DFT results

Within DFT-r2SCAN, Y2PdZn (P4/mmm) is found to have a states at the Fermi level per eV per atom of its element (Y 4d) of 0.75, a states at the Fermi level per eV per atom of its element (Pd 4d) of 0.17 and a states at the Fermi level per eV per atom of its element (Zn 3d) of 0.012.
Within r2SCAN with HSE06 band edges, Y3Si5 on Cd2SeTe(001) (remark: this method failed a lab check: a barrier's change between two contacts on one III–V crystal; this method failed a lab check: a barrier's change between two nitrides or other such compounds on Si or Ge) is found to have an electron barrier of -0.23 eV and a hole barrier of 1.33 eV.
Within DFT-HSE06, a pair made of a Nb dopant on a Mo site and a Mo vacancy in 2H-molybdenum disulphide (P6_3/mmc) is found to have a binding energy (positive if they attract) (Nb_Mo(-1) + v_Mo(0) + h⁺ → Nb_Mo–v_Mo(0)) of 0.43 eV, a binding energy (positive if they attract) (Nb_Mo(-1) + v_Mo(0) → Nb_Mo–v_Mo(-1)) of 0.31 eV and a binding energy (positive if they attract) (Nb_Mo(-1) + v_Mo(-1) → Nb_Mo–v_Mo(-2)) of -0.20 eV.
Within DFT-r2SCAN, Nb6WRh (Pm-3) is found to have a unscreened plasma energy of free electrons of 3.91 eV, a lowest plasmon of 10.43 eV, a plasmonic quality −ε1/ε2 at 633 nm of 0.22, a sunlight absorbed by an opaque piece of 32 %, a daylight through a 10 nm film of 13 % and a mean interband ε2 from 800 to 2500 nm of 69.
Hg2CdSeS2 (Cmc2_1) was studied in DFT-HSE06, where its calculated least direct gap equals 0.83 eV and its calculated band gap with spin-orbit coupling equals 0.79 eV.
TiVGaC (P-6m2) was studied in DFT-r2SCAN, where its electrons per atom (filled shells, Ga 4p) equals 2.3, its band centre from the Fermi level (filled shells, Ga 4p) equals -3.12 eV, its electrons per atom (filled shells, C 2p) equals 3.3 and its band centre from the Fermi level (filled shells, C 2p) equals -4.16 eV.
Sc10Sb3Te3 (P-62m) was studied in DFT-r2SCAN, where its bulk modulus equals 77 GPa.
B1 potassium bromide was studied in r2SCAN+rVV10, where its elastic constant (C11) equals 44.7 GPa, its elastic constant (C12) equals 4.2 GPa and its elastic constant (C44) equals 5.1 GPa. In the lab, KBr (Fm-3m) shows a C11 of 35 GPa (single crystal, 298 K, adiabatic), a C12 of 5.8 GPa (NaCl type, single crystal, 298 K, adiabatic) and a C44 of 5.1 GPa (NaCl structure, 298 K, adiabatic).